First-principles data

Nb2Ni2Pd in P4/mbm / r²SCAN / average interband ε₂ between 800 and 2500 nm: 37